Computed values

r2SCAN+rVV10 gives monoclinic TlCr₅Te₈ (thallium chromium telluride) (space group C2/m) a conventional cell volume of 741.4 Å³ and a number of atoms in the cell of 28.

SevenNet-l3i5 (machine-learned potential) gives rhombohedral NaCrSe₂ (sodium chromium selenide) (space group R3̄m) a conventional cell volume (hexagonal axes, Z = 3) of 253.8 Å³.

SOGGA predicts that hexagonal Y-Rh-Zn compound YRh₂Zn₃ (space group P6/mmm) has a conventional cell volume of 96.44 Å³ and a number of formula units Z of 1.

MACE-MPA-0 (machine-learned potential) gives tetragonal Ga₄CN₂O (space group I4̄2m) a conventional cell volume (16 atoms) of 193.3 Å³.

vdW-DF2 predicts that tetragonal Ba-Zn-Ga compound BaZnGa₃ (space group I4̄m2) has a conventional cell volume (Z = 2) of 262.1 Å³.

r2SCAN+D4 gives cubic Gd-Li compound GdLi (space group Pm3̄m) a conventional cell volume of 52.87 Å³ and a number of atoms in the cell of 2.

r2SCAN+rVV10 predicts that KYTiSnO6 (space group P21/c) has a conventional cell volume (Z = 4) of 513.6 Å³.

r²SCAN gives tetragonal Pt-Cu-Zn compound PtCu₁₅Zn₄ (space group P4/mmm) a conventional cell volume (Z = 1) of 240.8 Å³.